Simulation summary

Q: What does EAM (force field) give for Zr2CuPdAl2 (C2/m)?
A: The unit cell volume is 208.3 Å³ and the number of formula units Z is 2.

Q: What does r2SCAN+D3(BJ) give for magnesium zinc selenide (Mg3ZnSe4) (Cm, monoclinic)?
A: The unit cell volume is 399.7 Å³ and the number of formula units Z is 2.

Q: What does PBEsol give for RuPtNi4Si6 (Pmm2)?
A: The unit cell volume (12 atoms) is 145.6 Å³ and the volume per atom is 12.13 Å³.

Q: What does HISS give for tantalum arsenide (TaAs2) (P6_422, hexagonal)?
A: The unit cell volume is 146.6 Å³ and the number of atoms in the cell is 9.

Task: estimate the r2SCANh result for calcium zinc arsenide (CaZn2As2) (P-3m1, trigonal).
Answer: unit cell volume 104.0 Å³, number of formula units Z 1 and volume per atom 20.81 Å³

Task: estimate the r2SCAN result for titanium indium tin silicide (Ti12In2SnSi) (P-6m2, hexagonal).
Answer: unit cell volume 276.9 Å³ and number of formula units Z 1

Task: estimate the r2SCAN+rVV10 result for RbMgInP2 (C2/m).
Answer: unit cell volume 565.0 Å³ and number of formula units Z 4

Task: estimate the PBEsol result for La3GdIn4 (P4/mmm).
Answer: unit cell volume 229.0 Å³ and number of formula units Z 1

Task: estimate the PBEsol result for barium calcium antimonide (BaCaSb) (P4/nmm, tetragonal).
Answer: unit cell volume 214.1 Å³ and number of atoms in the cell 6

Task: estimate the PBEsol result for strontium calcium telluride (SrCa2Te3) (Immm, orthorhombic).
Answer: unit cell volume 393.6 Å³ and number of formula units Z 2

Task: estimate the PBEsol result for Ag2Sr2SeTeF2 (Cm, monoclinic).
Answer: unit cell volume 990.9 Å³ and number of formula units Z 6

Task: estimate the PET-OMAD-S (machine-learned potential) result for zinc lead mercury selenide (ZnPbHg6Se8) (Pm, monoclinic).
Answer: unit cell volume 462.7 Å³, number of formula units Z 1 and volume per atom 28.92 Å³